Calculated properties

Q: What does DFT-r2SCAN give for PuRbCO5 (space group P63/mmc)?
A: The ΔH_f is -2.49 eV per atom.

Task: estimate the DFT-r2SCAN result for Zn8Ag3Y (space group P3m1).
Answer: ΔH_f -0.14 eV per atom

Task: estimate the PBEsol+D3 result for GaB2N2P (space group I-4m2).
Answer: ΔH_f -0.40 eV per atom

Q: What does DFT (LDA) give for half-Heusler GaPtTa?
A: The ΔH_f is -0.59 eV per atom.